Calculated properties

PBEsol against the same mixture gives tetragonal CaPd2As2 (I4/mmm) (compare: mixture) a PBEsol energy relative to the mixture of competing phases of 8 meV atom⁻¹. PBEsol against the same mixture gives monoclinic ordered Rb1.25Na1.75LuF6 (P2) (compare: mixture) a PBEsol energy relative to the mixture of competing phases of 23 meV atom⁻¹. PBEsol against the same mixture predicts that cubic NaCu3O4 (Pm-3n) (compare: mixture) has a PBEsol energy relative to the mixture of competing phases of 3 meV atom⁻¹. PBEsol against the same mixture gives rhombohedral Mg3TeSe2 (R3m) (compare: mixture) a PBEsol energy relative to the mixture of competing phases of 51 meV atom⁻¹.